{"formula": "Hf3Zn2Ga4", "sg": "C2/m, #12", "xc": "DFT-r2SCAN", "unit cell volume (18 atoms) [Å³]": 300.2}
{"formula": "L10 FeNi", "sg": "P4/mmm", "xc": "EAM (force field)", "unit cell volume [Å³]": 22.67, "number of atoms in the cell": 2, "volume per atom [Å³]": 11.33}
{"formula": "SnSi3", "sg": "Cm, #8", "xc": "DFT-PBEsol", "unit cell volume [Å³]": 186.5, "number of formula units Z": 2}
{"formula": "In2Ga3P5", "sg": "R3m, #160", "xc": "AM05", "unit cell volume (hexagonal axes) [Å³]": 667.3, "number of formula units Z": 3}
{"formula": "ordered Sn1.5Ge0.5C", "sg": "Imm2, #44", "xc": "DFT-PBEsol", "unit cell volume (12 atoms) [Å³]": 232.1}
{"formula": "Li2Ge2(AsO6)(AsO4)", "sg": "R3, #146", "xc": "DFT-r2SCAN", "unit cell volume (hexagonal axes) [Å³]": 565.9, "number of formula units Z": 3}
{"formula": "LuPtP", "sg": "P-62m", "xc": "DFT-r2SCAN", "unit cell volume [Å³]": 154.1, "number of atoms in the cell": 9, "volume per atom [Å³]": 17.12}
{"formula": "RhOCl", "sg": "Pmmn, #59", "xc": "r2SCAN+rVV10", "unit cell volume [Å³]": 96.48, "number of atoms in the cell": 6}
{"formula": "Ca2SeTe", "sg": "R3m, #160", "xc": "PET-OMAD-S (machine-learned potential)", "unit cell volume (hexagonal axes) [Å³]": 341.0, "number of formula units Z": 3, "volume per atom [Å³]": 28.41}
{"formula": "InAlSn4P2", "sg": "P-6m2, #187", "xc": "DFT-PBE", "unit cell volume [Å³]": 197.8, "number of formula units Z": 1, "volume per atom [Å³]": 24.73}
{"formula": "CaCu2Si2", "sg": "I4/mmm, #139", "xc": "DFT-PBEsol", "unit cell volume (10 atoms) [Å³]": 158.9}
{"formula": "Cu2SiSe3", "sg": "Cc, #9", "xc": "r2SCAN+rVV10", "unit cell volume (24 atoms) [Å³]": 489.4}
{"formula": "Zr2BCl2", "sg": "P-3m1, #164", "xc": "r2SCAN+D4", "unit cell volume [Å³]": 97.50, "number of atoms in the cell": 5}
{"formula": "Ga3Al2As3Sb2", "sg": "I-4m2, #119", "xc": "SevenNet-0 (machine-learned potential)", "unit cell volume [Å³]": 521.5, "number of formula units Z": 2}
{"formula": "double perovskite La2CoIrO6", "xc": "DFT-r2SCAN", "unit cell volume [Å³]": 249.0, "number of formula units Z": 2, "volume per atom [Å³]": 12.45}
{"formula": "Ti3Co4Al5", "sg": "Pm", "xc": "DFT-PBEsol", "unit cell volume (12 atoms) [Å³]": 158.5, "volume per atom [Å³]": 13.21}
{"formula": "Rh4Co", "sg": "C2/m, #12", "xc": "DFT-r2SCAN", "remark": "doubtful", "unit cell volume [Å³]": 132.9, "number of atoms in the cell": 10}
{"formula": "Mg2ZnO3", "sg": "P4/nmm, #129", "xc": "DFT-HSE06", "unit cell volume (12 atoms) [Å³]": 113.5, "volume per atom [Å³]": 9.460}
{"formula": "AsIn3O6", "sg": "R3, #146", "xc": "DFT-PBEsol", "unit cell volume (hexagonal axes, Z = 3) [Å³]": 381.9}
{"formula": "MnFe2HfO6", "sg": "R3, #146", "xc": "r2SCAN+U", "unit cell volume (hexagonal axes, 30 atoms) [Å³]": 331.8}
{"formula": "Ca2ZrSnO6", "sg": "Pm, #6", "xc": "DFT-PBEsol", "unit cell volume (Z = 1) [Å³]": 136.8}
{"formula": "IrAsSe", "sg": "P213, #198", "xc": "vdW-DF2", "unit cell volume [Å³]": 241.7, "number of formula units Z": 4}
{"formula": "beta-silver iodide", "xc": "DFT-PBE", "unit cell volume (4 atoms) [Å³]": 145.6}
{"formula": "In2GaAlP4", "sg": "Amm2, #38", "xc": "DFT-r2SCAN", "unit cell volume [Å³]": 366.9, "number of formula units Z": 2, "volume per atom [Å³]": 22.93}
{"formula": "SiGe3C4", "sg": "P-43m, #215", "xc": "DFT-PBEsol", "unit cell volume [Å³]": 91.79, "number of formula units Z": 1}
{"formula": "Zr2MnCo6Sn3", "sg": "Immm, #71", "xc": "DFT-PBEsol", "unit cell volume [Å³]": 342.7, "number of atoms in the cell": 24, "volume per atom [Å³]": 14.28}
{"formula": "monoclinic tungsten dioxide", "xc": "r2SCAN+U", "unit cell volume (Z = 4) [Å³]": 135.5, "volume per atom [Å³]": 11.29}
{"formula": "Ta2CrRu3", "sg": "R-3m, #166", "xc": "DFT-PBEsol", "unit cell volume (hexagonal axes, Z = 3) [Å³]": 263.4, "volume per atom [Å³]": 14.63}
{"formula": "AuAg4In", "sg": "C2/m, #12", "xc": "DFT-r2SCAN", "unit cell volume [Å³]": 216.0, "number of atoms in the cell": 12}
{"formula": "LiSeAsS", "sg": "Pm, #6", "xc": "PET-MAD-S 1.6 (machine-learned potential)", "unit cell volume (Z = 1) [Å³]": 83.58}
{"formula": "ordered Cd0.25Zn0.75Se0.25S0.5Te0.25", "sg": "Cm, #8", "xc": "OFR2", "unit cell volume (16 atoms) [Å³]": 374.4, "volume per atom [Å³]": 23.40}
{"formula": "Mo2NbSb", "sg": "P42/mmc", "xc": "DFT-r2SCAN", "unit cell volume [Å³]": 136.3, "number of atoms in the cell": 8}